MACE-MPA-0 (machine-learned potential) predicts that titanium dioxide [Fd-3m, No. 227] has a cell volume V of 596.9 Å³ and a number of formula units Z of 8.
r2SCAN meta-GGA predicts that Mg5CdTe2O12 [P31, No. 144] has a cell volume V of 687.6 Å³ and a number of formula units Z of 3.
r²SCAN+rVV10 predicts that titanium monohydride [Fm-3m, No. 225] has a cell volume V of 72.24 Å³ and a number of formula units Z of 4.
DFT (PBE) predicts that Na3HF2 [C2/m, No. 12] has a cell volume V of 318.2 Å³, a number of formula units Z of 4 and a volume per atom of 13.26 Å³.
PET-MAD-S 1.6 (machine-learned potential) gives Ag2CuBr3 [P-3m1, No. 164] a cell volume V (Z = 1) of 134.2 Å³.
DFT (PBEsol) gives In4N2PAs [P3m1, No. 156] a cell volume V (8 atoms) of 164.7 Å³.
PET-MAD-S 1.6 (machine-learned potential) predicts that TaNb2W5 [Amm2, No. 38] has a cell volume V of 534.0 Å³, a number of formula units Z of 4 and a volume per atom of 16.69 Å³.
HSE06+D3 predicts that RbTaSCl4 [C2, No. 5] has a cell volume V of 418.8 Å³, a number of atoms in the cell of 14 and a volume per atom of 29.91 Å³.
vdW-DF3-opt1 gives CdHgZn2Se4 [P-42m] a cell volume V (8 atoms) of 204.1 Å³ and a volume per atom of 25.51 Å³.
r2SCAN meta-GGA predicts that Fe2CoRh [P4/mmm, No. 123] has a cell volume V of 50.16 Å³ and a number of formula units Z of 1.
PET-OMAD-S (machine-learned potential) predicts that SnGe4 [R-3m, No. 166] has a cell volume V (hexagonal axes) of 750.1 Å³ and a number of formula units Z of 6.
DFT (PBE) gives GdScCu4 [Pmma, No. 51] a cell volume V of 207.6 Å³ and a number of atoms in the cell of 12.